When Mg₄NiO₅ (space group No. 12) (at 300 kelvin) is calculated with r2SCAN+U, the phonon frequency below which 50% of the heat is carried is 111 cm⁻¹ and the phonon frequency below which 90% of the heat is carried is 351 cm⁻¹.
We ran r2SCAN shifted to the HSE06 gap on Y3Si2O8Cl (space group Pnma) and found that its direct absorption edge (α = 1 μm⁻¹) is 6.99 eV, its computed excess of the optical onset over the energy gap is 0.67 eV, its direct absorption edge (α = 10 μm⁻¹) is 7.72 eV, its α_dir(589 nm) is 0.00 per μm and its photovoltaic efficiency limit of a 0.5 μm film from direct optical transitions is 0.0 %.
When CuGeS₃ (space group No. 11) (at 600 kelvin) is calculated with r2SCAN+rVV10, the median group velocity of heat-carrying phonons along the direction of lowest thermal conductivity is 1.4 km/s and the median lifetime of the phonons responsible for heat conduction along the hardest heat-flow direction is 13 ps.
We ran r2SCAN + SOC on electrons in copper aluminum ditelluride (CuAlTe₂) (space group No. 6) (remark: The undoped crystal's own electrons and holes change the coefficient by 10 μV/K or more up to 10¹⁸ per cm³ at 900 K, and the second set's often at heavier doping and lower temperature too. Those values hang on the gap, and on giving electrons and holes the same relaxation time. r2SCAN usually makes a gap too narrow. HSE06 gives these bands a gap of 1.30 eV) and found that its highest power factor normalised by the relaxation time at room temperature is 7.4 ×10¹⁰ W/(m K² s), its highest power factor normalised by the relaxation time at 600 K is 29 ×10¹⁰ W/(m K² s) and its highest power factor normalised by the relaxation time at 900 K is 63 ×10¹⁰ W/(m K² s).
When Zn₃MnF₈ (space group No. 8) is calculated with r2SCAN+U, the vibrational contribution to the free energy at 50 K is 45 meV per atom, the vibrational contribution to the free energy at 100 K is 42 meV per atom, the vibrational contribution to the free energy at 200 K is 28 meV per atom, the vibrational contribution to the free energy at 298 K is 4 meV per atom, the vibrational contribution to the free energy at 600 K is -110 meV per atom and the vibrational contribution to the free energy at 1000 K is -318 meV per atom.
We ran r²SCAN on Ba2RhTeO6 (space group R-3m) and found that its valence-band separation E_v1 − E_v2 is 0.95 eV.
When Ba₂MgSe₂F₂ (space group No. 115) is calculated with DFT-LDA, the computed band gap is 2.42 eV.
We ran r²SCAN on Cu₂GaS₃ (space group No. 9) and found that its net spin moment is 0.00 μB/atom.
We ran r2SCAN+rVV10 on P4/mbm Hf3Ge2(111) on C2/m CuAl(10-1) and found that its interface separation energy is 2.98 J/m², its minimum interfacial distance is 2.48 Å and its work function of Hf₃Ge₂ minus that of CuAl is -0.498 eV.
We ran GGA-PBEsol on the Te_Ca defect in dicalcium cuprate (Ca₂CuO₃) (space group No. 71) (1 of 10 replaced) (remark: doubtful: two programs disagree under PBEsol) and found that its substitution energy is 5.82 eV.
When La₂CuCdAs₂O₂ (space group No. 115) is calculated with r²SCAN, the unscreened Drude ħω_p is 2.47 eV, the lowest unscreened intraband plasma energy over electric-field directions is 0.57 eV, the lowest plasmon energy is 1.35 eV, the optical transparency window width ΔE above the plasmon is 0.92 eV, the total solar absorptance of an opaque surface is 67 % and the luminous transmittance T_lum for a 10 nm thin film is 78 %.
When the GaAl₃AsSb₃ (11-20) surface (space group No. 156) (thickness t = 8.5 Å) is calculated with r²SCAN, the valence band maximum below the vacuum level is 5.32 eV.